When the (010) surface of La2ScCrS6 [P21/c] (ending in S over S and La) is calculated with DFT-r2SCAN, the moment within spheres of topmost atoms (Cr) is 2.61 μB.

When a (10-11) slab of TlCrTe2 [P-3m1] (half a plane of Tl termination above Te) is calculated with r2SCAN+rVV10, the moment within spheres of topmost atoms (Cr) is 3.33 μB.

When a (010) slab of GdNiGe3 [Cmmm] (2 Ge termination above Ni) is calculated with DFT-r2SCAN, the moment within spheres of topmost atoms (Gd) is 7.13 μB.

We ran r2SCAN+U on a (010) slab of ZrVO4 [P2/c] (2 O termination above Zr) and found that its moment within spheres of topmost atoms (V) is 0.72 μB.